Computed values

cubic CdO2 (Pa-3) / DFT (r2SCAN) / linear pressure coefficient of Eg 24.5 meV/GPa / theoretical V(dE_g/dV) -3.10 eV / theoretical slope of the minimum direct gap vs. ln(V/V0) -3.49 eV / K 127 GPa
LaY5N6 (C2/m, No. 12) / DFT (r2SCAN) / linear pressure coefficient of Eg -10.0 meV/GPa / theoretical V(dE_g/dV) 1.61 eV / theoretical slope of the minimum direct gap vs. ln(V/V0) 2.86 eV / K 161 GPa